First-principles data

r²SCAN predicts that Zr2RhGe2 (C2/m, no. 12) has a total spin moment of 0.00 μB/formula unit.

GGA-PBEsol gives Sr9O7 (R-3m) a total spin moment of 0.00 μB/formula unit.

r²SCAN predicts that Zr2Ir3Sn2 (R3m, no. 160) has a total spin moment of 0.98 μB/formula unit.

LDA+U+SOC gives GdIr (P6_3/mmc, no. 194) (remark: another spin order may be lower) a total spin moment of 7.06 μB/formula unit.

HSE gives CuFeGe2N4 (Pc, no. 7) a total spin moment of 0.00 μB/formula unit.

PBE+U gives CaHfV2O8 (I-4m2, no. 119) a total spin moment of 0.00 μB/formula unit.

GGA-PBEsol gives AcNi2Sn2 (P2_1/m, no. 11) a total spin moment of 0.00 μB/formula unit.

r²SCAN predicts that Sc2AgZn (P4/mmm, no. 123) has a total spin moment of 0.00 μB/formula unit.

r2SCAN+rVV10 predicts that NiIn2S4 (Imma) has a total spin moment of 0.00 μB/formula unit.

r²SCAN predicts that Ru3Ge7 (Im-3m, no. 229) has a total spin moment of 0.00 μB/formula unit.

GGA-PBEsol predicts that Fe2IrZn (P4/mmm) (remark: other calculations of this phase find no net moment) has a total spin moment of 5.86 μB/formula unit.

r2SCAN+U gives In2CrO3 (P-3) (remark: the magnetic order is undecided) a total spin moment of 0.00 μB/formula unit.

optB86b-vdW predicts that RuSiI (P4/nmm, no. 129) has a total spin moment of 0.00 μB/formula unit.

r2SCAN+U predicts that glaserite-type Na3Fe(PO4)2 has a total spin moment of 0.00 μB/formula unit.

r2SCAN+U gives FeTi2TaO8 (Cmmm, no. 65) a total spin moment of 0.00 μB/formula unit.

r²SCAN gives CoNbS2 (P2_1/c, no. 14) a total spin moment of 0.00 μB/formula unit.

r²SCAN gives FeRh5Ir2 (I4/mmm, no. 139) a total spin moment of 0.00 μB/formula unit.

r²SCAN gives KMn2F7 (Cmmm, no. 65) a total spin moment of 0.00 μB/formula unit.

r²SCAN predicts that Al3C2N (P3m1, no. 156) has a total spin moment of 0.00 μB/formula unit.

r²SCAN gives Hf3TiO8 (P-1, no. 2) a total spin moment of 0.00 μB/formula unit.

HSEsol predicts that Tl2Ge2O7 (P2_1/c, no. 14) has a total spin moment of 0.00 μB/formula unit.

r2SCAN+rVV10 predicts that La2C3 (C2/m, no. 12) has a total spin moment of 0.00 μB/formula unit.

rev-vdW-DF2 gives YFe5 (P6/mmm) a total spin moment of 8.78 μB/formula unit.

r²SCAN gives Ra2Pd3Tl (Cm, no. 8) a total spin moment of 0.00 μB/formula unit.